r2SCAN+rVV10 predicts that Rb₂SrCdI₆ [R3̄] has an E_hull of 53 meV per atom, a cohesive energy of 2.81 eV/atom, a calculated density of 4.28 g/cm^3 and a formation energy per atom including spin-orbit coupling of -1.433 eV/atom. r2SCAN+rVV10 gives KSnBi [P6₃mc] a principal EFG component V_zz at the K site of -0.56 ×10²¹ V/m², a quadrupole asymmetry parameter for potassium of 0.00, a K quadrupolar coupling constant C_Q (absolute value) of 0.822 MHz, a highest ν_NQR(K) of 0.411 MHz, a principal EFG component V_zz at the Sn site of -13.9 ×10²¹ V/m² and a quadrupole asymmetry parameter for tin of 0.00. r2SCAN+rVV10 gives ordered CdGeAs₁.₅P₀.₅ [C2] an E_hull of 2 meV per atom, a cohesive energy of 3.08 eV/atom and a calculated density of 5.37 g/cm^3. DFT-r2SCAN predicts that FePd₂ [I4/mmm] has a shear modulus of elasticity of 42 GPa and a Young's modulus of 117 GPa. DFT-r2SCAN gives Nb₂W₄Mo₃ [P3̄m1] a bulk modulus of 270 GPa. DFT-r2SCAN predicts that Sc2CBi [R-3m] has an E_form of -0.8 eV/atom. DFT-r2SCAN predicts that MgAu₂Al₃ [Pmc2₁] has a total DOS at the Fermi energy calculated with SOC of 0.26 per eV per atom. DFT-r2SCAN predicts that RbCuPdSe₅ [P2₁/m] has an energy spacing of the two uppermost valence bands of 0.00 eV. r2SCAN+U gives Li₂CdUCl₈ [P2/m] a magnetic moment per atom of 0.2 μ_B/atom. DFT-r2SCAN gives NaTa₉Bi₂ [P4/mmm] a cell volume per atom of 20 Å³ per atom. DFT-r2SCAN predicts that MgTi₄InC₂ [P6̄m2] has a principal EFG component V_zz at the Mg site of -2.24 ×10²¹ V/m², a quadrupole asymmetry parameter for magnesium of 0.00, a Mg quadrupolar coupling constant C_Q (absolute value) of 10.8 MHz, a highest ν_NQR(Mg) of 3.23 MHz, a principal EFG component V_zz at the In site of -23.9 ×10²¹ V/m² and a quadrupole asymmetry parameter for indium of 0.00. DFT-r2SCAN predicts that CaHf₁₅O₃₁ [P1] has a magnetic moment per atom of 0.0 μ_B/atom. r2SCAN with HSE06 band edges predicts that substitutional Cd on the Li site (Cd_Li) in B1 lithium hydride (in the growth that favours it most) (remark: further charges may be stable) has a defect formation energy of the +1 charge state for E_F at the valence band edge of -0.32 eV and a defect formation energy of the -1 charge state for E_F at the valence band edge of 7.35 eV. DFT-r2SCAN gives SrMg₂V₂O₈ [R3m] an E_form of -2.7 eV/atom. DFT-r2SCAN predicts that SrPdSn₂ [R3̄m] has a principal EFG component V_zz at the Sr site of 1.38 ×10²¹ V/m², a quadrupole asymmetry parameter for strontium of 0.00, a Sr quadrupolar coupling constant C_Q (absolute value) of 10.2 MHz, a highest ν_NQR(Sr) of 1.70 MHz, a principal EFG component V_zz at the Pd site of 3.08 ×10²¹ V/m² and a quadrupole asymmetry parameter for palladium of 0.00. r2SCAN+U+rVV10 gives Ni₂RhI₆ [C2/m] a magnetic moment per atom of 0.0 μ_B/atom. DFT-r2SCAN gives Y2MnNi2 [Immm] a Drude plasma frequency of 2.95 eV, an rms Fermi velocity ⟨v_F²⟩^(1/2) of 2.87 ×10⁵ m/s, a ρ_0 × λ of 17.3 ×10⁻¹⁶ Ω m², a min. plasma freq. of 2.28 eV, a maximum plasma energy ħω_p of 3.79 eV and a ρλ product along the best axis of 11.7 ×10⁻¹⁶ Ω m². DFT-r2SCAN predicts that HgBeS2 [I-42d] has a mean phonon frequency ⟨ω⟩ for Hg atoms of 61 1/cm, a mean phonon frequency ⟨ω⟩ for Be atoms of 467 1/cm and a mean phonon frequency ⟨ω⟩ for S atoms of 266 1/cm. DFT (LDA) gives PdNiAu₆ [I4/mmm] (-2% biaxial strain in the (001) plane) a near-Fermi-level density of states (DOS, window half-width ≈ 0.2 eV) of 0.534 states/eV per atom. DFT-r2SCAN gives TiMn₂AlC₂ [P6₃/mmc] a principal EFG component V_zz at the C site of 0.01 ×10²¹ V/m². DFT-r2SCAN gives RhPd₃B₂ [Pm] a CIELAB lightness L* of 74, a colour parameter a* of 1, a CIE b* of 4 and a chroma C* of 5. r2SCAN+rVV10 gives C₁₇H₁₈BrO₂P [P1̄] a calculated band gap E_g of 3.9 eV. BLYP gives RuCuP [F4̄3m] a near-Fermi-level density of states (DOS, window half-width ≈ 0.2 eV) of 0.554 states/eV per atom, an average band velocity magnitude at E_F of 5.748 10⁵ m/s, a Hill shear modulus of 45.83 GPa, a modulus of elasticity (Hill average) of 124.7 GPa, an elastic stiffness c11 of 208.2 GPa and an elastic stiffness c12 of 119.5 GPa. DFT-r2SCAN predicts that MnPd₁₂Zn₃ [P4/mmm] has a magnetization of 0.26 T and a spin polarization ratio at the Fermi level of -18 %.